Calculated properties

Task: estimate the r2SCAN+SOC result for CaNi4Ag (F-43m, cubic).
Answer: spin magnetisation 0.26 T

Task: estimate the r2SCAN+rVV10 result for C14H18N4O2S2Si (C2).
Answer: formation energy -0.23 eV per atom

Task: estimate the r2SCAN result for TiMnSi2(100) surface (Pbam, orthorhombic) (Ti3Si2 termination above 2 Si).
Answer: moment within spheres of topmost atoms (Mn) 3.09 μB

Task: estimate the r2SCAN result for CeBeH5 (Imm2, orthorhombic).
Answer: unscreened plasma energy of free electrons 1.20 eV, least unscreened plasma energy over polarisations 1.08 eV, lowest plasmon 15.35 eV, sunlight absorbed by an opaque piece 77 %, daylight through a 10 nm film 70 % and width of hyperbolic range 0.00 eV

Q: What does r2SCAN give for a neutral O vacancy in La2O2(SO4) (C2/c) (site 8f at 0.09 0.37 0.79, O-rich)?
A: The formation energy is 3.02 eV.

Q: What does r2SCAN+rVV10 give for antifluorite K2Se (Fm-3m, cubic)?
A: The rms displacement along one axis at 298 K (K) is 0.159 Å and the rms displacement along one axis at 298 K (Se) is 0.142 Å.

Task: estimate the r2SCAN+U+rVV10 result for RbCuMoCl6 (C2, monoclinic).
Answer: field gradient Vzz (Rb) -3.69 ×10²¹ V/m², field gradient's asymmetry (Rb) 0.10, quadrupole coupling size (Rb) 11.9 MHz, highest NQR line (Rb) 5.96 MHz, field gradient Vzz (Cu) -16.7 ×10²¹ V/m² and field gradient's asymmetry (Cu) 0.01

Task: estimate the r2SCAN result for V2Pd4Cu3 (C2/m, monoclinic).
Answer: plasma frequency 2.34 eV, rms Fermi velocity 2.15 ×10⁵ m/s, resistivity times mean free path 21.4 ×10⁻¹⁶ Ω m², lowest plasma frequency 1.71 eV, highest plasma frequency 2.73 eV and resistivity times mean free path along best axis 16.7 ×10⁻¹⁶ Ω m²

Task: estimate the PBEsol result for KCaClBr2(110) surface (Cmcm, orthorhombic) (12.1 Å film).
Answer: surface electron affinity 2.30 eV

Task: estimate the r2SCAN result for Ba3Sb2O7 (I4/mmm, tetragonal).
Answer: daylight through a 10 nm film 98 %, width of hyperbolic range 0.82 eV and mean interband ε2 from 800 to 2500 nm 3.2

Q: What does r2SCAN+rVV10 with HSE06 band edges give for a Zn vacancy in CdZnTe2 (I-42d, tetragonal)?
A: The transition level above valence band (0/-1) is 0.25 eV, the transition level below conduction band (0/-1) is 1.63 eV, the transition level above valence band (-1/-2) is 0.45 eV and the transition level below conduction band (-1/-2) is 1.43 eV.

Q: What does r2SCAN+rVV10 give for BaSrTe2 (R-3m)?
A: The rms displacement at 298 K (Ba, c) is 0.113 Å, the rms displacement at 298 K (Ba, perpendicular to c) is 0.110 Å, the rms displacement at 298 K (Sr, c) is 0.111 Å, the rms displacement at 298 K (Sr, perpendicular to c) is 0.113 Å, the rms displacement at 298 K (Te, c) is 0.110 Å and the rms displacement at 298 K (Te, perpendicular to c) is 0.110 Å.